DFT results

With Eliashberg theory (on r2SCAN's linear response, with PBEsol's spin-orbit correction), we obtain for Lu3Sb2S (space group P-3m1) a Sommerfeld coefficient γ in r2SCAN, with any correction for spin-orbit coupling of 4.88 mJ/(mol K²), a superconducting temperature by anisotropic Eliashberg theory in r2SCAN, with any correction for spin-orbit coupling of 0.0 K, an electron-phonon coupling λ of 0.36, a superconducting temperature by isotropic Eliashberg theory of 0.0 K, a product of λ and the phonons' mean square energy in r2SCAN, with any correction for spin-orbit coupling of 82 meV² and a logarithmic mean energy of the phonons that couple in r2SCAN, with any correction for spin-orbit coupling of 11.6 meV.
Calculations on Ag2NiTi2Se6 (space group P-31m) with r2SCAN yield a distance to the next valence band of its spin of 0.00 eV.
With r2SCAN+rVV10, we obtain for CaTa4O11(10-12) on cubic GeTe(110) a shortest distance across of 1.86 Å.
With r2SCAN+U, we obtain for the (100) surface of β-MnO2 (space group P42/mnm) (ending in O over Mn) an outer atoms move out from slab middle (O) of 0.04 Å.
With r2SCAN, we obtain for BaAg6Sb2 (space group P4/mmm) an interband ε2 (3 eV) of 13 and an interband ε2 (5 eV) of 4.9.
Calculations on Cu5SiSb (space group P4/mmm) with r2SCAN yield a resistivity times mean free path along worst axis of 19.9 ×10⁻¹⁶ Ω m².
With r2SCANh, we obtain for BaErAl3SiO3N4 (space group P63mc) a density of 5.35 g/cm³ and an energy above competing phases of 19 meV/atom.
With r2SCAN + spin-orbit coupling, we obtain for Ag5VO4F2 (space group Amm2) (remark: The undoped crystal's own electrons and holes change the coefficient by 10 μV/K or more up to 10¹⁹ per cm³ at 900 K, and the second set's often at heavier doping and lower temperature too. Those values hang on the gap, and on giving electrons and holes the same relaxation time. r2SCAN usually makes a gap too narrow. HSE06 gives these bands a gap of 1.97 eV) a undoped conductivity over relaxation time (600 K) of 0.00064 ×10¹⁸ per Ω m s and a undoped conductivity over relaxation time (900 K) of 0.027 ×10¹⁸ per Ω m s.
Calculations on CsMoO2F3 (space group Imma) with r2SCAN+rVV10 yield a net moment of 0.0 μB/atom.
With r2SCAN, we obtain for NaPtRhO4 (space group Pnma) a volume of 11 Å³/atom.
Calculations on La2Rh6Sb (space group C2/m) with r2SCAN (remark: metallic, and in good metals electrons carry most of the heat) yield a bulk over shear modulus of 3.07, a longitudinal sound speed of 4.56 km/s, a transverse sound speed of 2.17 km/s, a mean sound speed of 2.45 km/s, a Debye temperature of 273 K and a minimum lattice thermal conductivity of 0.70 W/(m K).
Calculations on C13H15Cl2NO2 (space group P-1) with r2SCAN+rVV10 yield an elastic constant (C44) of 1.6 GPa, an elastic constant (C55) of 4.2 GPa, an elastic constant (C66) of 3.6 GPa, an elastic constant (C14) of 1.7 GPa, an elastic constant (C15) of 0.3 GPa and an elastic constant (C16) of -0.7 GPa.
Calculations on Ga5Ge2 (space group P2_1/c) with r2SCAN yield a net moment of 0.0 μB/atom.
With r2SCAN + spin-orbit coupling, we obtain for holes in W3MoSe4S4 (space group P-6m2) (remark: The undoped crystal's own electrons and holes change the coefficient by 10 μV/K or more up to 10¹⁹ per cm³ at 900 K, and the second set's often at heavier doping and lower temperature too. Those values hang on the gap, and on giving electrons and holes the same relaxation time. r2SCAN usually makes a gap too narrow. HSE06 gives these bands a gap of 0.95 eV) a Seebeck coefficient at 300 K (doping 1e+18 per cm³) of 425 μV/K, a Seebeck coefficient at 300 K (doping 1e+19 per cm³) of 230 μV/K, a Seebeck coefficient at 300 K (doping 1e+20 per cm³) of 86 μV/K and a Seebeck coefficient at 300 K (doping 1e+21 per cm³) of 30 μV/K.
With r2SCAN, we obtain for Ba3Pt2Zn2 (space group Immm) a states at the Fermi level per eV per atom of its element (Ba 5d) of 0.75, a states at the Fermi level per eV per atom of its element (Pt 5d) of 0.14 and a states at the Fermi level per eV per atom of its element (Zn 3d) of 0.006.
Calculations on RbCuTe (space group P-6m2) with r2SCAN+rVV10 yield a nearest neighbours (Cu–Te) of 2.56 Å and a nearest neighbours (Rb–Cu) of 3.69 Å.
Calculations on p-type transport in Sn(BF4)2 (space group C2/m) with r2SCAN + spin-orbit coupling yield a Seebeck coefficient at 900 K (doping 1e+18 per cm³) of 791 μV/K, a Seebeck coefficient at 900 K (doping 1e+19 per cm³) of 593 μV/K, a Seebeck coefficient at 900 K (doping 1e+20 per cm³) of 394 μV/K and a Seebeck coefficient at 900 K (doping 1e+21 per cm³) of 198 μV/K.
Calculations on CaAl2O4 (space group Cmcm) with r2SCAN yield an energy of formation of -3.2 eV/atom. In the lab, CaAl2O4 (orthorhombic) shows a formation enthalpy of -2326 kJ/mol.
With r2SCAN, we obtain for Sc2CrAgC (space group P4/mmm) an interband ε2 (3 eV) of 9.0 and an interband ε2 (5 eV) of 6.7.
Calculations on amorphous Si77Zr15B8 oxynitride with 55% N with r2SCAN+rVV10 (remark: a learned potential made the glass) yield a harmonic heat capacity (500 K) of 0.836 J/(g K) and a harmonic heat capacity (600 K) of 0.893 J/(g K).
With PBEsol, we obtain for VRu2 (space group Immm) (-1.6% (100) biaxial strain) a lowest optical phonon at the zone centre (negative if imaginary) of 100.3 cm⁻¹.
With HSE06, we obtain for a complex of substitutional sulfur on the oxygen site and substitutional iron on the gallium site in monoclinic Ga2O3 (remark: Fe_Ga–S_O(+5) may not be converged; Fe_Ga–S_O(+4) may not be converged; the host may rearrange around Fe_Ga–S_O(+5)) a transition level above valence band (+5/+4) of 0.83 eV and a transition level below conduction band (+5/+4) of 3.35 eV.
With r2SCAN, we obtain for Ca9Fe2N8 (space group C2/m) an electron density of states mass of 8.7 m_e, an effective density of conduction states at 300 K of 6.5e+20 per cm³, a distance to the next conduction band of its spin of 0.00 eV, a hole mass of 0.58 m_e, a hole density of states mass of 0.91 m_e and an effective density of valence states at 300 K of 2.2e+19 per cm³.
Calculations on LaPtCuGa2 (space group P4/nmm) with r2SCAN yield an absorption of a small sphere in water (400 to 700 nm) of 25 μm²/μm³ and an absorption of a small sphere in water (700 to 1350 nm) of 5.3 μm²/μm³.